Simulation summary

WC run on paramelaconite (Cu4O3) (remark: doubtful: it includes the strain energy of another functional's geometry) finished: heat of formation = -0.55 eV/atom
DFT-HSE06 run on ScTaP2 (I41/amd, no. 141) (remark: doubtful: it includes the strain energy of another functional's geometry) finished: heat of formation = -1.13 eV/atom
DFT-r2SCAN run on NbNi4Zn5 (P4/mmm, no. 123) finished: heat of formation = -0.21 eV/atom
DFT-HSE06 run on Cu2InAlTe4 (I-4) finished: heat of formation = -0.47 eV/atom
DFT-r2SCAN run on SrCu2In2 (C2/m) finished: heat of formation = -0.29 eV/atom
DFT-r2SCAN run on Rb6V2O7(O2) (P21) finished: heat of formation = -2.18 eV/atom
DFT-r2SCAN run on NpCo2 (R-3m, no. 166) (remark: doubtful: the cells may be in different spin or electronic states, so their differences needn't come from the stated change) finished: heat of formation = -0.07 eV/atom
DFT-r2SCAN run on Ti3FeNi12 (P4/mmm, no. 123) finished: heat of formation = -0.36 eV/atom
DFT (LDA) run on Sr2Pt2Cd (Immm, no. 71) (remark: doubtful: it includes the strain energy of another functional's geometry) finished: heat of formation = -0.70 eV/atom
RPA@r²SCAN run on Na2LaReN4 (I-4) finished: heat of formation = -0.55 eV/atom
DFT-r2SCAN run on HfTa3C4 (Pm-3m) finished: heat of formation = -0.80 eV/atom
r²SCAN+rVV10 run on AmSb (Fm-3m) finished: heat of formation = -0.98 eV/atom